First-principles data

face-centered cubic Pt(100)/t-HfO$_{2}$(001) interface, fit 2 by r²SCAN+rVV10 → d$_{min}$ (film–substrate) 2.02 Å, interfacial dipole 0.430 eV
BaCu2(TeO3)2Cl2 (space group P21) by r²SCAN and HSE06 → elastic stiffness C44 41.1 GPa, elastic stiffness C55 16.9 GPa, elastic stiffness C66 17.0 GPa, elastic stiffness C15 1.8 GPa, elastic stiffness C25 0.0 GPa, elastic stiffness C35 -1.1 GPa
CrB-type YSi, +3% (100) biaxial strain by MACE-MPA-0 (machine-learned potential) → E$_{strain}$ 18.37 meV atom⁻¹, mean in-plane normal stress in the tension-positive convention 4.361 GPa
double perovskite Ca$_{2}$FeIrO$_{6}$ by r²SCAN+U → electron density-of-states effective mass 6.7 m_e, effective density of states at the conduction band edge at 300 K 4.3e+20 per cm³, splitting between the lowest CB and the next like-spin CB 0.00 eV, m$_{h}$ 3.6 m_e, density of states effective mass of holes 5.4 m_e, valence band effective density of states N$_{v}$ at 300 K 3.2e+20 per cm³
SrAsO3 (space group P1) by r2SCAN meta-GGA (remark: signs depend on the cell's orientation) → r41 (ionic) -1.98 pm/V, r52 (ionic) -0.90 pm/V, r63 (ionic) -0.75 pm/V, r32 (ionic) 0.68 pm/V, r62 (ionic) -0.40 pm/V, r11 (ionic) 0.79 pm/V
Ca$_{2}$Mg(NO$_{3}$)$_{6}$·12H$_{2}$O (space group R$\bar{3}$, no. 148) by r²SCAN+rVV10 → first-neighbor distance r(H–O) 0.97 Å, first-neighbor distance r(N–O) 1.23 Å, first-neighbor distance r(Mg–O) 2.07 Å, first-neighbor distance r(Ca–O) 2.42 Å
CaPd$_{2}$Ga (space group R$\bar{3}$m, no. 166) by r2SCAN meta-GGA → reflectance at 450 nm 52 %, reflectance at 550 nm 48 %, reflectance at 633 nm 50 %, reflectance at 650 nm 54 %
CdAl$_{4}$As$_{4}$S (space group R3m, no. 160), +1% biaxial strain in (10$\bar{1}$0), no Poisson relaxation by DFT (PBEsol) → min. optical phonon freq. at Γ (imag. as negative) 40.97 cm⁻¹
HfNH (space group F-43m), (110) surface, 5.2 Å film by DFT (PBEsol) → surface EA 3.34 eV
Fe(110) on Bi2O3(−101) (bismite structure) by r²SCAN+rVV10 (remark: this method failed a lab check: a work of adhesion's change between two substrates) → interfacial cleavage energy 1.63 J/m^2, metal–substrate work of adhesion W$_{a}$ (not exceeding 2σ_metal) 1.63 J/m^2, wetting angle θ 115 °
LiAlSi (space group F-43m) by r2SCAN meta-GGA (remark: signs depend on the cell's orientation) → second-harmonic generation coefficient d14 -63.8 pm/V
gamma-CuBr (space group F-43m) by r2SCAN meta-GGA → Pugh's ratio B/G 4.27, v$_{l}$ 3.51 km s⁻¹, S-wave velocity V$_{S}$ 1.48 km s⁻¹, Debye velocity 1.68 km s⁻¹, Debye characteristic temperature 177 K, minimum lattice thermal conductivity κ$_{min}$ 0.45 W/(m K) [experiment: longitudinal speed of sound = 3.33 km/s (single crystal, low temperature, resonant Brillouin scattering), Debye temperature = 207 K (300 K)]
La$_{3}$Mg$_{2}$Ag$_{3}$In (space group Amm2, no. 38) by r2SCAN meta-GGA → n(In 5s) per atom summed over filled states 1.3, DOS-weighted average of E − E$_{F}$ over occupied In 5s states -5.46 eV, n(In 5p) per atom summed over filled states 2.7, DOS-weighted average of E − E$_{F}$ over occupied In 5p states -1.73 eV
γ-CsPbI3 (space group Pnma), +0.5% biaxial strain in the (001) plane by DD-RSH-CAM → calculated electronic band gap 3.81 eV
Ca$_{2}$Cu$_{3}$Zn$_{4}$ (space group Fmmm, no. 69) by r2SCAN meta-GGA → C$_{abs}$/V of a small sphere in water (400–700 nm) 17 μm²/μm³, C$_{abs}$/V of a small sphere in water (700–1350 nm) 3.6 μm²/μm³
K$_{2}$NaCrH$_{6}$(110) surface (space group Fm$\bar{3}$m, no. 225), 11.4 Å thin film by HSE06 hybrid DFT → surface ionisation energy 5.83 eV
RbKSn$_{2}$O$_{3}$ (space group R$\bar{3}$m, no. 166) by HSE06 with spin-orbit coupling where it matters, at 300 K → HSE06 hole DOS mass 0.24 m_e
ScNb2Al (space group P4/mmm) by r2SCAN meta-GGA → C$_{abs}$/V of a small sphere in water (400–700 nm) 13 μm²/μm³, C$_{abs}$/V of a small sphere in water (700–1350 nm) 4.3 μm²/μm³
3R-Pr$_{5}$Ni$_{19}$ by r2SCAN meta-GGA → elastic stiffness C11 214 GPa, elastic stiffness C12 115 GPa, elastic stiffness C13 92.7 GPa, elastic stiffness C33 235 GPa, elastic stiffness C44 59.2 GPa, elastic stiffness C14 4.7 GPa
RbKV2Br8 (space group R-3) by r²SCAN+U+rVV10 → site-resolved magnetic moment (V) 1.76 μB
MgLuCu$_{2}$ (space group Cmcm, no. 63) by DFT (PBEsol) → formation energy -0.12 eV atom⁻¹
Co$_{5}$Zn$_{3}$ (space group Cmmm, no. 65) by r2SCAN meta-GGA → ρλ figure of merit along the worst transport axis 13.7 ×10⁻¹⁶ Ω m², charge-current spin polarization P$_{j}$ 78 %
beta-brass (CuZn) (space group Pm-3m), (110) surface, ending in CuZn over CuZn by r2SCAN meta-GGA → Cu surface-atom displacement along the outward normal, referenced to the slab center -0.09 Å, Zn surface-atom displacement along the outward normal, referenced to the slab center 0.12 Å
BiGaTeO6 (space group P-31c) by r2SCAN meta-GGA → compression modulus 151 GPa
Na2NiSnF8 (space group Cmmm) by HSE06 hybrid DFT → calculated direct band gap 5.00 eV, calculated band gap with SOC 4.97 eV
PdCu$_{4}$ (space group I4/m, no. 87) by HSE12s → calculated electronic band gap 0.00 eV
Fe$_{3}$IrPd$_{12}$ (space group P4/mmm, no. 123) by r2SCAN meta-GGA → first-neighbor distance r(Fe–Pd) 2.72 Å, first-neighbor distance r(Ir–Pd) 2.73 Å, Pd–Pd nearest-neighbor distance 2.73 Å
Cs$_{5}$Cd$_{2}$Tl$_{11}$(011) surface (space group Amm2, no. 38), terminated by half a layer of Cs, with Cs and Tl beneath by r2SCAN meta-GGA → E$_{vac}$ − E$_{F}$ 1.52 eV
BaGaF$_{5}$ (space group P2$_{1}$2$_{1}$2$_{1}$, no. 19), substitutional sulfur on the fluorine site (S$_{\mathrm{F}}$), lattice site 4a (0.02 0.86 0.0), growth environment most favourable for its incorporation by r²SCAN with HSE06 band edges (remark: further charges may be stable) → formation energy with the Fermi level at midgap 2.43 eV
La$_{6}$PtAs$_{2}$S$_{3}$ (space group C2/m, no. 12) by r²SCAN+rVV10 → lanthanum 5d density of states at the Fermi energy per eV per lanthanum atom 0.85, lanthanum 4f density of states at the Fermi energy per eV per lanthanum atom 0.096, platinum 5d density of states at the Fermi energy per eV per platinum atom 0.10, arsenic 4s density of states at the Fermi energy per eV per arsenic atom 0.001, arsenic 4p density of states at the Fermi energy per eV per arsenic atom 0.090, sulfur 3p density of states at the Fermi energy per eV per sulfur atom 0.062
In$_{2}$Se$_{5}$ (space group Cc, no. 9) by r²SCAN and r²SCAN+rVV10 (remark: signs depend on the cell's orientation) → electro-optic tensor element r$_{11}$ 9.52 pm/V, electro-optic tensor element r$_{31}$ -2.45 pm/V, electro-optic tensor element r$_{53}$ -1.09 pm/V, electro-optic tensor element r$_{23}$ 0.84 pm/V, electro-optic tensor element r$_{21}$ -0.67 pm/V, electro-optic tensor element r$_{62}$ 0.57 pm/V
Hg2NiTeO6 (space group R-3), neutral O vacancy, 40-atom cell by r²SCAN+rVV10 (remark: not the ground state) → net μ$_{spin}$ per cell 8 μB, maximum local spin moment 1.704 μB